Calculated properties

## WMnRhIr in Pmmm, No. 47
r²SCAN results
σ_abs/V for a small spherical nanoparticle in water at λ = 400–700 nm: 7.0 μm²/μm³
σ_abs/V for a small spherical nanoparticle in water at λ = 700–1350 nm: 3.6 μm²/μm³

## Ni2PdPt3 in P4/mmm, No. 123
r²SCAN results
σ_abs/V for a small spherical nanoparticle in water at λ = 400–700 nm: 14 μm²/μm³
σ_abs/V for a small spherical nanoparticle in water at λ = 700–1350 nm: 2.7 μm²/μm³

## Ac2IrHg in R-3m
r²SCAN results
σ_abs/V for a small spherical nanoparticle in water at λ = 400–700 nm: 22 μm²/μm³
σ_abs/V for a small spherical nanoparticle in water at λ = 700–1350 nm: 5.1 μm²/μm³

## La7C2Bi3 in Cmmm, No. 65
r2SCAN+rVV10 results
σ_abs/V for a small spherical nanoparticle in water at λ = 400–700 nm: 12 μm²/μm³
σ_abs/V for a small spherical nanoparticle in water at λ = 700–1350 nm: 8.9 μm²/μm³